Task: estimate the MACE-MPA-0 (machine-learned potential) result for Cd$_{3}$Mg$_{3}$Se$_{5}$Te [P3m1, No. 156].
Answer: lowest zone-center optical phonon frequency (negative if imaginary) 23.65 cm^-1

Task: estimate the PBEsol result for Al$_{2}$Sc$_{3}$Zn [P4/mmm, No. 123] (-3% biaxial strain in the (110) plane).
Answer: lowest zone-center optical phonon frequency (negative if imaginary) 127.9 cm^-1

Task: estimate the r2SCAN result for YV2Sn2 [I4/mmm] (on the lattice of YV2Ge2).
Answer: lowest zone-center optical phonon frequency (negative if imaginary) 79.81 cm^-1

Task: estimate the r2SCAN result for BaBrS [Immm, No. 71].
Answer: lowest zone-center optical phonon frequency (negative if imaginary) 51.50 cm^-1, average lattice thermal conductivity at 300 K 2.205 W/m·K and mean phonon thermal conductivity κ$_{ph}$ at 300 K, excluding phonon-isotope scattering 2.212 W/m·K

Q: What does MACE-MPA-0 (machine-learned potential) give for F$_{6}$NiSn [R-3, No. 148] (at 10 GPa)?
A: The lowest zone-center optical phonon frequency (negative if imaginary) is 157.5 cm^-1.

Task: estimate the PET-OMat-S (machine-learned potential) result for PtNi2Ge3 [P4/mmm].
Answer: lowest zone-center optical phonon frequency (negative if imaginary) 35.29 cm^-1

Q: What does PBEsol give for GeSi$_{5}$ [P3m1, No. 156]?
A: The lowest zone-center optical phonon frequency (negative if imaginary) is 83.49 cm^-1, the average lattice thermal conductivity at 300 K is 59.33 W/m·K, the basal-plane (⊥ c) lattice thermal conductivity at T = 300 K is 66.12 W/m·K and the mean phonon thermal conductivity κ$_{ph}$ at 300 K, excluding phonon-isotope scattering is 65.91 W/m·K.

Task: estimate the PBEsol result for CaCu2O4 [Pmna].
Answer: lowest zone-center optical phonon frequency (negative if imaginary) 99.05 cm^-1

Task: estimate the r2SCAN result for PtRu [P4/mmm, No. 123].
Answer: lowest zone-center optical phonon frequency (negative if imaginary) 157.7 cm^-1

Task: estimate the HSE06 result for Ag$_{2}$Ba$_{2}$S$_{2}$Se [C2/m, No. 12] (-1.5% biaxial strain in the (001) plane).
Answer: lowest zone-center optical phonon frequency (negative if imaginary) 47.61 cm^-1

Task: estimate the PBEsol result for Cl$_{2}$CuK [I-42d, No. 122].
Answer: lowest zone-center optical phonon frequency (negative if imaginary) 50.36 cm^-1, one-third of the trace of the high-frequency dielectric tensor 3.475 and direction-averaged n(0) 1.864

Task: estimate the r2SCAN result for ordered In$_{0.75}$Al$_{0.25}$As [Pmm2, No. 25].
Answer: lowest zone-center optical phonon frequency (negative if imaginary) 52.45 cm^-1

Task: estimate the r2SCAN result for Al$_{3}$As$_{4}$Ga$_{2}$P [R3m, No. 160].
Answer: lowest zone-center optical phonon frequency (negative if imaginary) 52.64 cm^-1, average lattice thermal conductivity at 300 K 33.81 W/m·K, basal-plane (⊥ c) lattice thermal conductivity at T = 300 K 40.99 W/m·K and mean phonon thermal conductivity κ$_{ph}$ at 300 K, excluding phonon-isotope scattering 34.22 W/m·K

Q: What does PET-MAD-S 1.6 (machine-learned potential) give for Al$_{3}$Ti$_{4}$ [P6/mmm, No. 191]?
A: The lowest zone-center optical phonon frequency (negative if imaginary) is 154.6 cm^-1.

Task: estimate the PET-OMAD-S (machine-learned potential) result for AlCu$_{2}$Pt [P2/m, No. 10].
Answer: lowest zone-center optical phonon frequency (negative if imaginary) 69.57 cm^-1

Q: What does PET-OMat-S+D3(BJ) (machine-learned potential) give for Cd$_{2}$MgTe$_{8}$Zn$_{5}$ [P3m1, No. 156]?
A: The lowest zone-center optical phonon frequency (negative if imaginary) is 15.56 cm^-1, the average lattice thermal conductivity at 300 K is 3.130 W/m·K, the basal-plane (⊥ c) lattice thermal conductivity at T = 300 K is 3.604 W/m·K, the κ$_{L}$ along the c axis at 300 K is 2.183 W/m·K and the mean phonon thermal conductivity κ$_{ph}$ at 300 K, excluding phonon-isotope scattering is 3.195 W/m·K.